With r²SCAN+SOC, we obtain for C6H12AgN2O8 (No. 2) (at 2 GPa) (remark: doubtful: the average over energy may be far from the value at the Fermi level itself, and can even change the other way) a mean density of states in a window of roughly ±0.4 eV centred on EF of 0.097 states/eV per atom.
With BEEF-vdW, we obtain for Nb2PdPt5 (No. 21) a mean density of states in a window of roughly ±0.4 eV centred on EF of 0.580 states/eV per atom and an energy relative to the composition-weighted average of NbPd3 and NbPt3 in their I4/mmm forms of -8.383 meV atom⁻¹.
With HSE06 hybrid DFT, we obtain for V4C3 (No. 65) a mean density of states in a window of roughly ±0.4 eV centred on EF of 0.427 states/eV per atom.
Calculations on NbAl2 (No. 191) with GGA-PBEsol yield a mean density of states in a window of roughly ±0.4 eV centred on EF of 0.639 states/eV per atom.